Simulation summary

formula & symmetry & functional & result \\
\hline
Mg$_2$MoO$_4$(SeO$_3$) & P2$_1$ & r2SCAN & ΔE$_{hull}$ 5 meV atom⁻¹; crystal binding energy relative to isolated atoms 5.03 eV per atom; ρ 3.66 g/cm^3 \\
Cs$_2$LiCmCl$_6$ & Fm$\bar{3}$m & r²SCAN+rVV10 & ΔE$_{hull}$ 0.0 meV atom⁻¹; crystal binding energy relative to isolated atoms 3.99 eV per atom; ρ 4.21 g/cm^3; total magnetization 7 μB per formula unit; energy of formation including the spin-orbit interaction -2.463 eV per atom \\
Tl₃CeI₇ & Cm & r²SCAN+rVV10 & ΔE$_{hull}$ 74 meV atom⁻¹; crystal binding energy relative to isolated atoms 2.91 eV per atom; ρ 6.09 g/cm^3; energy of formation including the spin-orbit interaction -0.904 eV per atom \\
(H$_3$O)TcO$_4$ & P1 & r²SCAN+rVV10 & ΔE$_{hull}$ 0.0 meV atom⁻¹; crystal binding energy relative to isolated atoms 4.35 eV per atom; ρ 3.04 g/cm^3 \\